First-principles data

## RhSnS in P21/c, (100) surface, ending in S over Rh, from the bulk band edges
HSE06 results
surface electron affinity: 4.9 eV

## Al2CaSe4, film, in (100) orientation,, about 7 Å thick (on the ordered crystal's own axes)
TASK results
electron affinity: 2.0 eV

## (010) FeLi2Br4 surface in Cmmm, orthorhombic, terminated by a half layer of FeBr2 over Br, from the bulk band edges
r2SCAN+U results
surface electron affinity: 3.3 eV

## (010) C8H40N4O16P4 surface in P2_1/c, monoclinic, terminated by H over H, CH (out of CH3), O (out of PO), H (out of H2N), O, HN (out of H2N), P (out of PO), 2 H (out of CH3), CHO and O, from the bulk band edges
HSE06 results
surface electron affinity: -0.5 eV